Calculated properties

Formula & Space group & Method & Result \\
\hline
In$_2$Ni$_4$GdLa & Pmm2 & DFT (r2SCAN) & cell volume V 148.7 Å³; number of formula units Z 1; volume per atom 18.59 Å³ \\
TiNiSb & F-43m & DFT (PBEsol) & unit cell volume 202.5 Å³; number of atoms in the cell 12 \\
SnPd$_6$Sr$_2$ & C2/m & hybrid DFT (HSE06) & conventional cell volume (18 atoms) 365.5 Å³ \\
berndtite (tin disulfide) & P$\bar{3}$m1 & MACE-MPA-0+D3(BJ) (machine-learned potential) & conventional cell volume (Z = 1) 66.59 Å³ \\